DFT results

We ran DFT-r2SCAN on MgAlTiS$_{4}$ (Imma, #74) and found that its formation energy is -1.46 eV/atom. When Y6AsP2S3 (C2/m) is calculated with DFT-r2SCAN, the formation energy is -2.12 eV/atom. When Y2Rh3AuGe4 (P-4m2) is calculated with DFT-r2SCAN, the formation energy is -0.78 eV/atom. When CsFeP2S7 (C2) is calculated with r2SCAN+rVV10, the formation energy is -0.60 eV/atom. When Mg2Cd4Se5Te (Cm) is calculated with PET-OMAD-S (machine-learned potential), the formation energy is -0.72 eV/atom. When Ca$_{3}$AlN (Pm-3m, #221) is calculated with r2SCAN+D3(BJ), the formation energy is -0.63 eV/atom. When MnFeS3 (P21/m) is calculated with DFT-HSE06 (remark: doubtful: it includes the strain energy of another functional's geometry), the formation energy is -0.32 eV/atom. When RaCuCmO2(BO3) (P4bm) is calculated with r2SCAN+U, the formation energy is -2.69 eV/atom. When LuSb3O9 (P21/m) is calculated with DFT-r2SCAN, the formation energy is -1.97 eV/atom. When NbCo$_{2}$Ru (P4/mmm, #123) is calculated with DFT-r2SCAN, the formation energy is -0.09 eV/atom. We ran BEEF-vdW on TaMoN2 (Pmm2) (Pmm2 order with 33% unlike pairs) (remark: doubtful: it includes the strain energy of another functional's geometry) and found that its formation energy is -0.65 eV/atom. When Ge2Si (P2/m) is calculated with PET-MAD-S 1.6 (machine-learned potential), the formation energy is 0.00 eV/atom. When Ta$_{2}$NbSiC$_{4}$ (P3m1, #156) is calculated with DFT (LDA) (remark: doubtful: it includes the strain energy of another functional's geometry), the formation energy is 0.08 eV/atom. When YCuO$_{3}$ (R-3c, #167) is calculated with SevenNet-l3i5 (machine-learned potential), the formation energy is -1.96 eV/atom. When Cu$_{3}$AgGe$_{2}$S$_{4}$Se$_{2}$ (P1, #1) is calculated with PET-OMat-S (machine-learned potential), the formation energy is -0.28 eV/atom. When Sr$_{2}$MgZn$_{7}$ (P-4m2, #115) is calculated with DFT-r2SCAN, the formation energy is -0.22 eV/atom.